Formula; Symmetry; Case; Functional; Remark; Result; observed
barium germanate; R3̄; -0.5% biaxial strain in the (11-20) plane; r2SCAN+D3(BJ); -; "average electronic part of the relative permittivity 3.856; n∞ (orientational average) 1.964"; unstrained BaGeO3 (hexagonal): refractive index = 1.678 (at 589 nm, least principal value)
CsCaAt3; P63/mmc; -; DFT-PBEsol; -; "average electronic part of the relative permittivity 4.111; n∞ (orientational average) 2.028; birefringence (ne − no) -0.022"; -
Y2In2Se3S3; P1; -; DFT-r2SCAN; -; "average electronic part of the relative permittivity 7.434; n∞ (orientational average) 2.727"; -
LiSnBr₃ (lithium tin bromide); P2₁/m; -; DFT-PBEsol; -; "average electronic part of the relative permittivity 4.259; n∞ (orientational average) 2.064"; -
CsTaOBrCl₃; P1; -; DFT-r2SCAN; -; "average electronic part of the relative permittivity 3.194; n∞ (orientational average) 1.787"; -
RbCsMgCl₄ (rubidium cesium magnesium chloride); I4mm; -; BLYP; -; "average electronic part of the relative permittivity 2.610; n∞ (orientational average) 1.615; birefringence (ne − no) -0.015"; -
ordered MgTe₀.₂Se₀.₈; Immm; -; DFT-PBEsol; doubtful; "average electronic part of the relative permittivity 7.178; n∞ (orientational average) 2.679"; -
Ba₂GeSe₄; P2₁/m; -; DFT-r2SCAN; -; "average electronic part of the relative permittivity 5.332; n∞ (orientational average) 2.309"; -
Rb2TaSBr5; I4mm; -; DFT-PBEsol; -; "average electronic part of the relative permittivity 4.004; n∞ (orientational average) 2.001; birefringence (ne − no) -0.019"; -
GeTi3O8; P2/m; -; DFT-PBEsol; -; "average electronic part of the relative permittivity 6.893; n∞ (orientational average) 2.625"; -
K₂CdThS₄ (potassium cadmium thorium sulfide); P2/m; -; EV93; -; "average electronic part of the relative permittivity 4.601; n∞ (orientational average) 2.145"; -
ordered Ga₀.₅Al₀.₅P; C2/m; at 1 GPa; DFT-r2SCAN; doubtful; "average electronic part of the relative permittivity 10.28; n∞ (orientational average) 3.207"; -
RbKCaPbO₄; P2/m; -; DFT-PBEsol; doubtful; "average electronic part of the relative permittivity 4.300; n∞ (orientational average) 2.074"; -
BaSr4N2Se2; C2/m; on the lattice of BaSr4N2S2; DFT-PBEsol; doubtful; "average electronic part of the relative permittivity 6.623; n∞ (orientational average) 2.574"; -
Ca2ThS4; Cmmm; -; DFT-PBEsol; -; "average electronic part of the relative permittivity 5.086; n∞ (orientational average) 2.255"; -
BeMg3SeTeS2; Cm; -; DFT-r2SCAN; -; "average electronic part of the relative permittivity 4.577; n∞ (orientational average) 2.139"; -